Computed values

InGa2AlP3N in No. 8; DFT (PBEsol); unit-cell volume 299.0 Å³; number of atoms in the cell 16
Ge2SeTe in Cm; DFT (r2SCAN); volume of the unit cell 206.5 Å³; number of atoms in the cell 8
Te in P-3m1; r2SCAN+rVV10; unit cell volume (12 atoms) 402.1 Å³
Sc2BiS4 in No. 12; vdW-DF2; cell volume (Z = 2) 367.5 Å³
CrB2 in No. 166; DFT (PBEsol); cell volume (hexagonal axes) 138.1 Å³; number of atoms in the cell 18; volume per atom 7.671 Å³
Ca3Mg in No. 63; PET-OMat-S (machine-learned potential); cell volume V 599.2 Å³; number of formula units Z 4
CsAgCu2Br4 in No. 23; r2SCAN+rVV10; cell volume V (Z = 2) 498.6 Å³; volume per atom 31.16 Å³
Sr3Y3N5 in Cm; DFT (PBEsol); unit cell volume (Z = 2) 398.6 Å³; volume per atom 18.12 Å³
CoCu in No. 10; DFT (PBEsol); volume of the conventional unit cell (6 atoms) 65.17 Å³
Mg2Pt9Ni in No. 123; HISS; volume of the unit cell 174.6 Å³; number of formula units Z 1
NaLi3C2O6 in P-3m1; SevenNet-l3i5+D3(BJ) (machine-learned potential); volume of the unit cell 128.3 Å³; number of formula units Z 1
Pb3SnS4 in No. 166; hybrid DFT (HSE06); unit cell volume (hexagonal axes, 24 atoms) 625.9 Å³; volume per atom 26.08 Å³